Formula, Space group, Case, Theory, Remark, Result
triclinic C30H36Br2N2O4, P-1, at a pressure of 1 GPa, rVV10, doubtful: the cell isn't fully relaxed, frequency of the lowest Γ-point optical mode (negative values denote imaginary frequencies) 33.00 cm-1
rhombohedral LaMgNS, R3m, -, PBEsol, -, frequency of the lowest Γ-point optical mode (negative values denote imaginary frequencies) 115.4 cm-1; mean electronic dielectric constant ε_∞ 7.350; direction-averaged n(0) 2.711; birefringence n_∥ − n_⊥ relative to the optic axis -0.164
triclinic SnK2Se3, P-1, "(001)-plane biaxial strain: -1.5%, cell clamped out of plane", PBEsol, -, frequency of the lowest Γ-point optical mode (negative values denote imaginary frequencies) 34.92 cm-1; mean electronic dielectric constant ε_∞ 4.990; direction-averaged n(0) 2.234
WMn2Pt, P4/mmm, "+1.6% uniaxial strain along [110], other dimensions held", PET-OMat-S (machine-learned potential), -, frequency of the lowest Γ-point optical mode (negative values denote imaginary frequencies) 100.5 cm-1